DFT results

Formula, Symmetry, Method, Remark, Magnetic moment per formula unit [μB]
rutile MnF2, P42/mnm, MS2, in its own antiferromagnetic order, 0.00
rutile stannic oxide, -, r2SCAN, -, 0.00
orthorhombic cesium monoantimonide (CsSb), "P2₁2₁2₁, #19", r²SCAN+rVV10, -, 0.00
rhombohedral Ca₃TbAlTi₃O₁₂, "R3, #146", B3LYP, 4f moments left out, 0.00
Ca2LaAgF8, I4/mmm, PBE0, -, 0.00
Fr2UF7, C2/c, r²SCAN+U, -, 0.00
tetragonal CoIn₂S₄, "I4̄, #82", r2SCAN, another spin order may be lower, 3.00
Sr2GaTaO6, I4/m, r²SCAN+U, -, 0.00